Simulation summary

Crystal, Space group, Functional, Smallest centre-to-centre separation of a waveguide pair at λ = 1550 nm [nm]
CuGaSi2As4, I-4, "MPB, on r2SCAN with the gap of HSE06", 953